DFT results

GFN1-xTB (tight binding) gives GaAl₂PAs₂ (P3m1, no. 156) a unit-cell volume of 132.5 Å³, a number of atoms in the cell of 6 and a volume per atom of 22.08 Å³.

PBE predicts that LaZn (Pm-3m, no. 221) has a cell volume of 53.48 Å³ and a number of formula units Z of 1.

PET-OMAD-S (machine-learned potential) predicts that Na₂SnPbI₆ (P4/m, no. 83) has a cell volume V (10 atoms) of 427.2 Å³ and a volume per atom of 42.72 Å³.

HSE06 gives BaCo2O6 (P-31m) a cell volume V (Z = 1) of 118.1 Å³.

PBEsol predicts that HfMoN₂ (P-6, no. 174) has a unit cell volume of 136.5 Å³ and a number of atoms in the cell of 12.

r2SCAN gives MgS3 (Fdd2) a unit-cell volume of 653.4 Å³, a number of atoms in the cell of 32 and a volume per atom of 20.42 Å³.

HSE06 gives Pd₂AuSn₂ (P-3m1, no. 164) a unit cell volume (5 atoms) of 98.56 Å³ and a volume per atom of 19.71 Å³.

r2SCAN+D3(BJ)-ATM predicts that W₂Ru₂GeSi₇ (P4mm, no. 99) has a unit cell volume (12 atoms) of 159.5 Å³ and a volume per atom of 13.29 Å³.

rev-vdW-DF2 gives Pt4Se7S (P3m1) a volume of the conventional unit cell (12 atoms) of 252.9 Å³.

r2SCAN+D3(BJ)+SOC predicts that ScBrI₂ (C2/m, no. 12) has a unit cell volume of 563.2 Å³, a number of formula units Z of 4 and a volume per atom of 35.20 Å³.

PBE gives TiAl₂ (Fm-3m, no. 225) a unit cell volume (12 atoms) of 239.0 Å³.

vdW-DF-C09 predicts that K₃BiTe₄ (I-43m, no. 217) has a cell volume (Z = 2) of 571.7 Å³ and a volume per atom of 35.73 Å³.

SG4 predicts that Ta₂W₃TiC₆ (P4mm, no. 99) has a unit cell volume (Z = 1) of 125.0 Å³.

r2SCAN+rVV10 predicts that CsAgTe (Cmce, no. 64) has a conventional cell volume of 925.9 Å³ and a number of atoms in the cell of 24.

r2SCAN gives C₃Si₅ (I-42m, no. 121) a conventional cell volume of 199.0 Å³ and a number of atoms in the cell of 16.

PBE gives NiGa₄ (I4/mmm, no. 139) a unit-cell volume (Z = 2) of 174.4 Å³.

r2SCAN gives YSc₆Zr₂ (P-6m2, no. 187) a volume of the unit cell of 230.5 Å³ and a number of formula units Z of 1.

PET-OMat-S (machine-learned potential) predicts that Ca₂CuGe (Amm2, no. 38) has a unit cell volume of 199.7 Å³ and a number of formula units Z of 2.

PET-OMat-S (machine-learned potential) gives PuSb₂ (plutonium diantimonide) (Cmce, no. 64) a conventional cell volume of 658.7 Å³ and a number of atoms in the cell of 24.

M06-SX gives Cs2NaFeBr6 (Fm-3m) (remark: not the ground state) a volume of the unit cell of 1308 Å³ and a number of atoms in the cell of 40.

r2SCAN predicts that Y₂O (Fddd, no. 70) has a volume of the conventional unit cell (24 atoms) of 483.6 Å³.

r2SCAN+U+rVV10 predicts that CsPb₂CrBr₈ (P-1, no. 2) has a unit cell volume of 395.8 Å³, a number of atoms in the cell of 12 and a volume per atom of 32.98 Å³.

PET-OMat-S (machine-learned potential) predicts that Ni₄Hg₃Sn₃ (P2/m, no. 10) has a unit-cell volume of 183.0 Å³, a number of formula units Z of 1 and a volume per atom of 18.30 Å³.

r2SCAN gives Zr₂ReB₃ (Cmcm, no. 63) a volume of the unit cell (Z = 4) of 286.6 Å³.

r2SCAN predicts that Sc₂S₃ (scandium sesquisulfide) (R-3c, no. 167) has a unit cell volume (hexagonal axes, Z = 6) of 635.4 Å³.

r2SCAN gives Ca₄GaSi₃ (Pmm2, no. 25) a conventional cell volume (Z = 1) of 195.0 Å³.

PET-OMat-S (machine-learned potential) gives TiNi₂Al₅ (I4/mmm, no. 139) a unit cell volume (16 atoms) of 222.8 Å³.

PBE gives Dy₂FeGa₂ (C2/m, no. 12) a volume of the conventional unit cell (Z = 4) of 417.8 Å³.

r2SCAN+rVV10 predicts that AgMgInSe₃ (I-42d, no. 122) has a conventional cell volume of 1297 Å³ and a number of formula units Z of 8.

r2SCAN+rVV10 gives Na4SnS4 (P-421c) a cell volume of 417.6 Å³, a number of formula units Z of 2 and a volume per atom of 23.20 Å³.

r2SCAN gives Sc₂ZnGeO₆ (R-3, no. 148) a unit cell volume (hexagonal axes) of 323.2 Å³, a number of atoms in the cell of 30 and a volume per atom of 10.77 Å³.

rSCAN gives SrCu₂GeS₄ (I-42m, no. 121) a volume of the unit cell (Z = 2) of 325.9 Å³.